- Zr₂AsPS₂ (space group Imm2): r2SCAN formation energy relative to the convex hull 1 meV atom⁻¹, E_coh 5.37 eV per atom, electronic DOS g(EF) 0.17 per eV per atom, γ_band 2.40 mJ/(mol K²), theoretical density 5.21 g/cm^3